Simulation summary

crystal & symmetry & system & functional & superconducting temperature by anisotropic Eliashberg theory in r2SCAN, with any correction for spin-orbit coupling [K] \\
\hline
Ti5ON4 & I4/m & spin-orbit: if heavy & anisotropic Eliashberg theory in r²SCAN & 10.6 \\
Ca2Pd3 & Immm & - & anisotropic Eliashberg theory in r²SCAN & 0.0 \\
Mo7Si & Pm-3 & spin-orbit: if heavy & anisotropic Eliashberg theory in r²SCAN & 7.1 \\
La3NiGa10 & Pmmm & - & anisotropic Eliashberg theory in r²SCAN & 0.8 \\